First-principles data

rock-salt caesium fluoride (Fm-3m) | revPBE | unit-cell volume 229.4 Å³ | number of atoms in the cell 8
Ni2Co (P6_3/mmc) | DFT-r2SCAN | unit-cell volume 63.48 Å³ | number of atoms in the cell 6
Au2Y (I4/mmm) | DFT-HSE06 | unit-cell volume 125.3 Å³ | number of formula units Z 2
Co2YGe2 (I4/mmm) | AM05 | unit-cell volume (10 atoms) 153.6 Å³
fluorite-type germanium(IV) oxide | MACE-MPA-0 (machine-learned potential) | unit-cell volume 111.9 Å³ | number of formula units Z 4
SnScLaSrO6 (R3) | DFT-PBEsol | unit-cell volume (hexagonal axes) 397.4 Å³ | number of atoms in the cell 30
W3Re7 (P3m1) | DFT-PBEsol | unit-cell volume 149.8 Å³ | number of formula units Z 1
Mg5S4Se (Cm) | DFT-PBEsol | unit-cell volume 464.1 Å³ | number of formula units Z 2
Al2TiN3 (Cmcm) | DFT-PBEsol | unit-cell volume (24 atoms) 247.1 Å³ | volume per atom 10.30 Å³
Fe2AgSbTe4 (Aem2) | SevenNet-0 (machine-learned potential) | unit-cell volume (Z = 4) 1002 Å³ | volume per atom 31.33 Å³
Ti4N3 (Cmmm) | DFT-r2SCAN | unit-cell volume 150.8 Å³ | number of atoms in the cell 14 | volume per atom 10.77 Å³
PdFe4V (F-43m) | rev-vdW-DF2 (remark: doubtful) | unit-cell volume 287.8 Å³ | number of atoms in the cell 24 | volume per atom 11.99 Å³